1. LaY$_2$Pd$_2$Al$_7$ (R-3m): r2SCAN mean net atomic charge of La from Bader analysis 1.47 e, mean net atomic charge of Y from Bader analysis 1.43 e, mean net atomic charge of Pd from Bader analysis -2.12 e, mean net atomic charge of Al from Bader analysis -0.01 e
2. MnAl$_5$ (P6$_3$22): r2SCAN mean net atomic charge of Mn from Bader analysis -0.51 e, mean net atomic charge of Al from Bader analysis 0.10 e
3. Rb$_6$Si$_{10}$O$_{23}$ (Amm2): r2SCAN mean net atomic charge of Rb from Bader analysis 0.89 e, mean net atomic charge of Si from Bader analysis 3.33 e, mean net atomic charge of O from Bader analysis -1.68 e
4. Tl$_3$In$_3$CrBr$_8$ (C2/m): r²SCAN+U+rVV10 mean net atomic charge of Tl from Bader analysis 0.67 e, mean net atomic charge of In from Bader analysis 0.73 e, mean net atomic charge of Cr from Bader analysis 1.29 e, mean net atomic charge of Br from Bader analysis -0.69 e
5. Zr$_2$Co$_3$Ni$_4$ (Fmmm): r2SCAN mean net atomic charge of Zr from Bader analysis 1.62 e, mean net atomic charge of Co from Bader analysis -0.34 e, mean net atomic charge of Ni from Bader analysis -0.56 e
6. Pd$_6$CuGa$_5$ (P2/m): r2SCAN mean net atomic charge of Pd from Bader analysis -0.53 e, mean net atomic charge of Cu from Bader analysis 0.22 e, mean net atomic charge of Ga from Bader analysis 0.60 e
7. La$_4$CrGa$_{12}$ (Im-3m): r2SCAN mean net atomic charge of La from Bader analysis 1.33 e, mean net atomic charge of Cr from Bader analysis 0.48 e, mean net atomic charge of Ga from Bader analysis -0.48 e
8. beta-Cd$_3$TeO$_6$: r2SCAN mean net atomic charge of Cd from Bader analysis 1.36 e, mean net atomic charge of Te from Bader analysis 3.39 e, mean net atomic charge of O from Bader analysis -1.25 e
9. Rb2NaVF6 (R-3m): r²SCAN+U mean net atomic charge of Rb from Bader analysis 0.91 e, mean net atomic charge of Na from Bader analysis 0.91 e, mean net atomic charge of V from Bader analysis 2.11 e, mean net atomic charge of F from Bader analysis -0.80 e
10. RbLiTlF$_5$ (C2/c): r2SCAN mean net atomic charge of Rb from Bader analysis 0.92 e, mean net atomic charge of Li from Bader analysis 0.92 e, mean net atomic charge of Tl from Bader analysis 1.95 e, mean net atomic charge of F from Bader analysis -0.76 e
11. Sc$_6$MgAl$_5$ (Cmmm): r2SCAN mean net atomic charge of Sc from Bader analysis 1.26 e, mean net atomic charge of Mg from Bader analysis 1.29 e, mean net atomic charge of Al from Bader analysis -1.77 e
12. HoNiAl$_2$ (Cmcm): r2SCAN mean net atomic charge of Ho from Bader analysis 1.46 e, mean net atomic charge of Ni from Bader analysis -3.13 e, mean net atomic charge of Al from Bader analysis 0.83 e
13. Ca2LaMn3O9 (Pnma): r²SCAN+U mean net atomic charge of Ca from Bader analysis 1.61 e, mean net atomic charge of La from Bader analysis 2.16 e, mean net atomic charge of Mn from Bader analysis 1.94 e, mean net atomic charge of O from Bader analysis -1.24 e
14. GeS (R3m): r²SCAN+rVV10 mean net atomic charge of Ge from Bader analysis 0.86 e, mean net atomic charge of S from Bader analysis -0.86 e
15. LaAg$_2$IrO$_6$ (P2$_1$/c): r2SCAN mean net atomic charge of Ag from Bader analysis 0.78 e, mean net atomic charge of La from Bader analysis 2.17 e, mean net atomic charge of Ir from Bader analysis 2.36 e, mean net atomic charge of O from Bader analysis -1.02 e
16. Mn$_3$Ni$_4$Al (I4/mmm): r2SCAN mean net atomic charge of Mn from Bader analysis 0.59 e, mean net atomic charge of Ni from Bader analysis -0.87 e, mean net atomic charge of Al from Bader analysis 1.71 e
17. MgIr5Zn6 (Immm): r2SCAN mean net atomic charge of Mg from Bader analysis 1.62 e, mean net atomic charge of Ir from Bader analysis -0.86 e, mean net atomic charge of Zn from Bader analysis 0.44 e
18. β-V$_4$As$_3$: r2SCAN mean net atomic charge of V from Bader analysis 0.99 e, mean net atomic charge of As from Bader analysis -1.32 e
19. KCuAm$_2$S$_4$ (Cmcm): r2SCAN mean net atomic charge of K from Bader analysis 0.83 e, mean net atomic charge of Cu from Bader analysis 0.50 e, mean net atomic charge of Am from Bader analysis 1.68 e, mean net atomic charge of S from Bader analysis -1.17 e
20. C$_8$H$_8$Br$_2$F$_2$ (P2$_1$/c): r²SCAN+rVV10 mean net atomic charge of C from Bader analysis 0.13 e, mean net atomic charge of H from Bader analysis 0.06 e, mean net atomic charge of Br from Bader analysis -0.08 e, mean net atomic charge of F from Bader analysis -0.68 e
21. Rb$_2$UTaS$_6$ (R-3m): r²SCAN+rVV10 mean net atomic charge of Rb from Bader analysis 0.85 e, mean net atomic charge of U from Bader analysis 2.12 e, mean net atomic charge of Ta from Bader analysis 2.23 e, mean net atomic charge of S from Bader analysis -1.01 e
22. Rb2LiTiSb2 (Ibam): r²SCAN+rVV10 mean net atomic charge of Rb from Bader analysis 0.72 e, mean net atomic charge of Li from Bader analysis 0.87 e, mean net atomic charge of Ti from Bader analysis 1.23 e, mean net atomic charge of Sb from Bader analysis -1.77 e
23. RbPuO(AsO$_4$) (C2/c): r²SCAN+U mean net atomic charge of Rb from Bader analysis 0.87 e, mean net atomic charge of Pu from Bader analysis 2.53 e, mean net atomic charge of As from Bader analysis 2.83 e, mean net atomic charge of O from Bader analysis -1.25 e
24. TlAgMn$_2$Br$_6$ (C2/c): r²SCAN+U+rVV10 mean net atomic charge of Tl from Bader analysis 0.70 e, mean net atomic charge of Ag from Bader analysis 0.51 e, mean net atomic charge of Mn from Bader analysis 1.32 e, mean net atomic charge of Br from Bader analysis -0.64 e
25. C7H13CoN6 (P21/m): r²SCAN+rVV10 mean net atomic charge of Co from Bader analysis 1.13 e, mean net atomic charge of C from Bader analysis 0.54 e, mean net atomic charge of N from Bader analysis -1.27 e, mean net atomic charge of H from Bader analysis 0.21 e
26. Ca2YSnN (P4/mmm): r2SCAN mean net atomic charge of Ca from Bader analysis 1.35 e, mean net atomic charge of Y from Bader analysis 1.71 e, mean net atomic charge of Sn from Bader analysis -2.37 e, mean net atomic charge of N from Bader analysis -2.03 e
27. Na$_2$CaSnAs$_2$ (Pmc2$_1$): r²SCAN+rVV10 mean net atomic charge of Na from Bader analysis 0.81 e, mean net atomic charge of Ca from Bader analysis 1.41 e, mean net atomic charge of Sn from Bader analysis 0.09 e, mean net atomic charge of As from Bader analysis -1.56 e
28. NaCl-type CeS: r2SCAN mean net atomic charge of Ce from Bader analysis 1.56 e, mean net atomic charge of S from Bader analysis -1.56 e
29. Au$_2$InSn$_3$ (Ibam): r2SCAN mean net atomic charge of Au from Bader analysis -0.98 e, mean net atomic charge of In from Bader analysis 0.43 e, mean net atomic charge of Sn from Bader analysis 0.51 e
30. Mn$_3$FeSi$_4$ (R3): r2SCAN mean net atomic charge of Mn from Bader analysis 0.18 e, mean net atomic charge of Fe from Bader analysis -0.18 e, mean net atomic charge of Si from Bader analysis -0.09 e
31. WPd$_5$Pt$_6$ (Immm): r2SCAN mean net atomic charge of W from Bader analysis 1.46 e, mean net atomic charge of Pd from Bader analysis 0.05 e, mean net atomic charge of Pt from Bader analysis -0.28 e
32. Y$_2$InGa$_3$ (Fmmm): r2SCAN mean net atomic charge of Y from Bader analysis 1.63 e, mean net atomic charge of In from Bader analysis -0.87 e, mean net atomic charge of Ga from Bader analysis -0.80 e